DFT results

## TaCrBa2O6 (space group Fm-3m)
r2SCAN+U shifted to the HSE06 gap results
optical absorption edge at 10 μm⁻¹ (direct transitions only): 5.09 eV
optical absorption coefficient for vertical transitions at a wavelength of 589 nm: 0.00 per μm
ideal solar cell efficiency η (thickness L = 0.5 μm, direct absorption): 0.0 %

## U3BaK4O12 (space group Im-3m)
r2SCAN shifted to the HSE06 gap+SOC results
optical absorption edge at 10 μm⁻¹ (direct transitions only): 4.21 eV
optical absorption coefficient for vertical transitions at a wavelength of 589 nm: 0.00 per μm
ideal solar cell efficiency η (thickness L = 0.5 μm, direct absorption): 0.9 %

## SnHfF6 (space group Fm-3m)
r2SCAN shifted to the HSE06 gap results
optical absorption edge at 10 μm⁻¹ (direct transitions only): 6.07 eV
optical absorption coefficient for vertical transitions at a wavelength of 589 nm: 0.00 per μm
ideal solar cell efficiency η (thickness L = 0.5 μm, direct absorption): 0.0 %

## CaTeF6 (space group Fm-3m)
r2SCAN shifted to the HSE06 gap results
optical absorption edge at 10 μm⁻¹ (direct transitions only): 5.85 eV
optical absorption coefficient for vertical transitions at a wavelength of 589 nm: 0.00 per μm
ideal solar cell efficiency η (thickness L = 0.5 μm, direct absorption): 0.0 %

## AcNaFr2Br6 (space group Fm-3m)
r2SCAN+rVV10 shifted to the HSE06 gap results
optical absorption edge at 10 μm⁻¹ (direct transitions only): 6.16 eV
optical absorption coefficient for vertical transitions at a wavelength of 589 nm: 0.00 per μm
ideal solar cell efficiency η (thickness L = 0.5 μm, direct absorption): 0.0 %

## Ba4Cu3TiO9 (space group Pm-3n)
r2SCAN shifted to the HSE06 gap results
optical absorption edge at 10 μm⁻¹ (direct transitions only): 2.98 eV
optical absorption coefficient for vertical transitions at a wavelength of 589 nm: 0.00 per μm
ideal solar cell efficiency η (thickness L = 0.5 μm, direct absorption): 4.8 %

## Ba2PbZrO6 (space group Fm-3m)
r2SCAN shifted to the HSE06 gap results
optical absorption edge at 10 μm⁻¹ (direct transitions only): 4.80 eV
optical absorption coefficient for vertical transitions at a wavelength of 589 nm: 0.00 per μm
ideal solar cell efficiency η (thickness L = 0.5 μm, direct absorption): 0.0 %

## Tl3NaF6 (space group Fm-3m)
r2SCAN shifted to the HSE06 gap results
optical absorption edge at 10 μm⁻¹ (direct transitions only): 4.93 eV
optical absorption coefficient for vertical transitions at a wavelength of 589 nm: 0.00 per μm
ideal solar cell efficiency η (thickness L = 0.5 μm, direct absorption): 0.0 %